Computed values

## Ga7AlP8 (F-43m), self-trapped electron
r²SCAN results
remark: no self-trapped carrier was found
E<sub>ST</sub>: 0.00 eV

## monoclinic Sr<sub>4</sub>Cu<sub>2</sub>O<sub>7</sub> (P2<sub>1</sub>/c), self-localized hole
r²SCAN results
E<sub>ST</sub>: 0.13 eV
height of the level above the top of the valence band: 0.49 eV
distortion energy E<sub>dist</sub>: 0.36 eV
hopping energy barrier E<sub>hop</sub>: 0.09 eV

## tetragonal Ga<sub>2</sub>SiSe (I-42d), small electron polaron
r²SCAN results
remark: no self-trapped carrier was found
E<sub>ST</sub>: 0.00 eV

## wurtzite BP (P63mc), self-trapped electron
r²SCAN results
remark: no self-trapped carrier was found
E<sub>ST</sub>: 0.00 eV

## monoclinic Sr<sub>6</sub>SeS<sub>5</sub> (C2/m), small electron polaron
r²SCAN+rVV10 results
remark: no self-trapped carrier was found
E<sub>ST</sub>: 0.00 eV

## scheelite-type strontium molybdate (I4<sub>1</sub>/a), self-localized hole
r²SCAN results
E<sub>ST</sub>: 0.53 eV
height of the level above the top of the valence band: 1.79 eV
distortion energy E<sub>dist</sub>: 1.26 eV

## orthorhombic Ca<sub>3</sub>SiO (Imma), self-localized hole
r²SCAN results
remark: no self-trapped carrier was found
E<sub>ST</sub>: 0.00 eV

## orthorhombic RbLiHfS<sub>3</sub> (Cmcm), self-localized hole
r²SCAN results
E<sub>ST</sub>: 0.05 eV
height of the level above the top of the valence band: 1.13 eV
distortion energy E<sub>dist</sub>: 1.08 eV

## rhombohedral CdIn<sub>4</sub>As<sub>4</sub>Se (R3m), self-localized hole
r²SCAN+rVV10 results
remark: no self-trapped carrier was found
E<sub>ST</sub>: 0.00 eV

## orthorhombic Y<sub>2</sub>TiO<sub>5</sub> (Pnma), small electron polaron
r²SCAN results
E<sub>ST</sub>: 0.62 eV
E<sub>c</sub> − E<sub>t</sub>: 1.56 eV
distortion energy E<sub>dist</sub>: 0.94 eV
hopping energy barrier E<sub>hop</sub>: 0.17 eV

## tetragonal Rb<sub>2</sub>SeI<sub>2</sub>Cl<sub>4</sub> (I4/m), self-localized hole
r²SCAN+rVV10 results
E<sub>ST</sub>: 0.19 eV
height of the level above the top of the valence band: 0.99 eV
distortion energy E<sub>dist</sub>: 0.80 eV

## TlLaGeSe4 (Pbca), self-trapped hole
r²SCAN+rVV10 results
remark: no self-trapped carrier was found
E<sub>ST</sub>: 0.00 eV